Simulation summary

* ordered HfGa0.5Al1.5 [R-3m], neutral aluminum-on-hafnium antisite defect, 24-site supercell: TM density of states within about 0.4 eV of the Fermi level 0.384 states/eV per atom
* LuTi2Al4 [I4/mmm]: LDA density of states within about 0.4 eV of the Fermi level 0.935 states/eV per atom
* Co2EuSi2 [I4/mmm]: optB86b-vdW+U density of states within about 0.4 eV of the Fermi level 0.606 states/eV per atom, spin polarisation near the Fermi level 16.25 %, largest spin moment on one atom 6.660 μB
* PtScRa2O6 [Fm-3m], sulfur substituting for oxygen, 1-in-24 replacement: HSE12s (remark: doubtful: the cell isn't fully relaxed) density of states within about 0.4 eV of the Fermi level 0.371 states/eV per atom
* ordered Sn1.25Si0.75C [P3m1]: PBEsol density of states within about 0.4 eV of the Fermi level 0.289 states/eV per atom
* FeSi2 [P4/mmm]: optB86b-vdW density of states within about 0.4 eV of the Fermi level 0.414 states/eV per atom
* Au2Sn3 [P63/mmc]: HSE06 (remark: doubtful) density of states within about 0.4 eV of the Fermi level 0.345 states/eV per atom
* Ga3LiCa [I-4m2]: HISS density of states within about 0.4 eV of the Fermi level 0.283 states/eV per atom
* Sn3InNi2 [P-4m2]: BEEF-vdW density of states within about 0.4 eV of the Fermi level 0.365 states/eV per atom
* Ga8Ni3CoBa4 [Cm]: SG4 density of states within about 0.4 eV of the Fermi level 0.649 states/eV per atom
* WMoPt2 [P4/mmm], Au substituting for Pt, 1 in 16: r2SCAN density of states within about 0.4 eV of the Fermi level 0.733 states/eV per atom
* Tl2La3 [Immm]: r2SCAN density of states within about 0.4 eV of the Fermi level 0.941 states/eV per atom, highest zone-centre vibration of the computed cell 117.0 cm⁻¹
* Ti7CN6 [C2/m], neutral titanium vacancy defect (site 1 of 4), 42-site supercell: r²SCAN+D3(BJ)-ATM density of states within about 0.4 eV of the Fermi level 0.338 states/eV per atom
* MnAg4ZnAl2 [P4/mmm]: MS0 density of states within about 0.4 eV of the Fermi level 0.314 states/eV per atom, spin polarisation near the Fermi level -22.64 %, largest spin moment on one atom 3.992 μB
* La8Ir3Te4Se [R-3m]: PBEsol density of states within about 0.4 eV of the Fermi level 0.699 states/eV per atom
* GaIr [Pnma], constrained to the IrSi lattice: r2SCAN density of states within about 0.4 eV of the Fermi level 0.546 states/eV per atom
* Co3Ti2Ge [P63/mmc], constrained to the Hf2Co3Ge lattice: HISS density of states within about 0.4 eV of the Fermi level 0.580 states/eV per atom
* Co3Si [P63/mmc], Mg substituting for Co, 1 in 18: HSE06 density of states within about 0.4 eV of the Fermi level 0.385 states/eV per atom
* Ga2In4N3As3 [P3m1], magnesium substituting for indium (site 4 of 4), 1-in-16 replacement: HSE06 density of states within about 0.4 eV of the Fermi level 0.097 states/eV per atom
* In3AgLa [I4mm]: r2SCAN density of states within about 0.4 eV of the Fermi level 0.312 states/eV per atom
* Al3TiSc4 [P4/mmm], neutral titanium vacancy defect, 32-site supercell: r2SCAN density of states within about 0.4 eV of the Fermi level 0.542 states/eV per atom, spin polarisation near the Fermi level -2.20 %, net spin moment of the cell 9.604 μB, largest spin moment on one atom 1.580 μB
* Al2RhTa [P4/mmm], titanium substituting for tantalum, 1-in-8 replacement: TPSS density of states within about 0.4 eV of the Fermi level 0.338 states/eV per atom
* Mn4ZnGa3Ge4 [Amm2]: PBEsol density of states within about 0.4 eV of the Fermi level 0.482 states/eV per atom, spin polarisation near the Fermi level -29.19 %, shear modulus (Hill average) 72.90 GPa, Young's modulus (Hill average) 184.8 GPa, highest zone-centre vibration of the computed cell 302.4 cm⁻¹, largest spin moment on one atom 1.948 μB
* Pt4Cu [I4/m]: mBEEF density of states within about 0.4 eV of the Fermi level 1.060 states/eV per atom
* Sn3Y2Sb [I41/amd]: HSE06 density of states within about 0.4 eV of the Fermi level 0.307 states/eV per atom
* AlZn2Te4 [P-42m]: LDA density of states within about 0.4 eV of the Fermi level 0.554 states/eV per atom
* PtCo6Ir [P-6m2]: BEEF-vdW density of states within about 0.4 eV of the Fermi level 1.038 states/eV per atom, spin polarisation near the Fermi level -34.39 %, largest spin moment on one atom 1.736 μB
* GaNb5Sb2 [C2/c], zinc substituting for gallium, 1-in-4 replacement: r2SCAN density of states within about 0.4 eV of the Fermi level 0.538 states/eV per atom
* Ti4As3 [I-43d], vanadium substituting for titanium, 1-in-16 replacement: LDA density of states within about 0.4 eV of the Fermi level 0.839 states/eV per atom
* VGaMn3Se8 [R3m]: r2SCAN density of states within about 0.4 eV of the Fermi level 0.393 states/eV per atom, spin polarisation near the Fermi level 95.97 %, largest spin moment on one atom 3.855 μB
* CoO2, Ru substituting for Co in a sheet, 1 in 12: HSE06 density of states within about 0.4 eV of the Fermi level 0.000 states/eV per atom, net spin moment of the cell 13 μB, largest spin moment on one atom 1.888 μB
* corundum-type V2O3 [R-3c]: PBEsol density of states within about 0.4 eV of the Fermi level 0.514 states/eV per atom, spin polarisation near the Fermi level 22.58 %, largest spin moment on one atom 0.868 μB [observed: ordered moment 1.2 μB (for V)]